DFT results

crystal  space group  method  remark  average volume per atom [Å3/atom]
K$_2$PdO$_2$  Immm  PBEsol  -  15.8
Ca$_2$Au$_2$CoNiP$_4$  C222  PBEsol  doubtful: the cell isn't fully relaxed  15.9
Y$_4$SbP$_2$Se  P2/m  r2SCAN  -  24.8
Pt$_8$Li  I4/mmm  LDA  -  14.4